We ran r²SCAN+U+rVV10 on cesium copper zinc chloride (Cs2CuZnCl6) (I4/mmm, #139) and found that its unit cell volume (20 atoms) is 516.0 Å³. We ran r²SCAN on half-Heusler TiIrSb and found that its unit cell volume (12 atoms) is 231.1 Å³ and its volume per atom is 19.26 Å³. When BaTeO3 (P2_1/m, #11) is calculated with MACE-MPA-0 (machine-learned potential), the unit cell volume (Z = 2) is 196.0 Å³ and the volume per atom is 19.60 Å³. When C4H9NO4Se (Pc) is calculated with HSE06+D3, the unit cell volume is 374.8 Å³ and the number of atoms in the cell is 38. We ran GGA-PBE on calcium lanthanum hafnium oxide (CaLa2HfO6) (P2_1/c, #14) and found that its unit cell volume (20 atoms) is 294.6 Å³. When bismuth scandium oxide (BiScO3) (P3m1, #156) is calculated with GGA-PBEsol, the unit cell volume is 65.66 Å³ and the number of formula units Z is 1. We ran GFN1-xTB (tight binding) on WSeS (C2/m) and found that its unit cell volume is 429.8 Å³, its number of atoms in the cell is 24 and its volume per atom is 17.91 Å³. We ran HSE06+D3 on AgRe8Te8Se8Cl31 (P1, #1) and found that its unit cell volume (Z = 1) is 1473 Å³. When RuRhPtAl (F-43m) is calculated with PET-OMat-S (machine-learned potential), the unit cell volume is 232.7 Å³, the number of atoms in the cell is 16 and the volume per atom is 14.55 Å³. We ran r²SCAN on barium copper tin oxide (Ba4Cu3SnO9) (Pm-3n, #223) and found that its unit cell volume is 507.6 Å³ and its number of formula units Z is 2. We ran r²SCAN+U on Li2CaUF8 (I-4) and found that its unit cell volume (Z = 2) is 299.0 Å³. We ran GGA-PBEsol on the Fe-Co-Ni compound Fe3Co4Ni3 (P3m1, #156) (remark: doubtful) and found that its unit cell volume is 102.3 Å³ and its number of formula units Z is 1. When the Cs-Bi compound Cs3Bi (Fm-3m, #225) is calculated with r²SCAN, the unit cell volume (Z = 4) is 828.8 Å³. We ran r²SCAN+rVV10 on SrAuTeF (P4/nmm, #129) and found that its unit cell volume (Z = 2) is 175.0 Å³. When Na3Sr3AsSb2 (P-62m, #189) is calculated with r²SCAN, the unit cell volume (9 atoms) is 274.7 Å³ and the volume per atom is 30.52 Å³. We ran GGA-PBE on Y2Os (I4/mcm) and found that its unit cell volume (12 atoms) is 294.8 Å³ and its volume per atom is 24.57 Å³.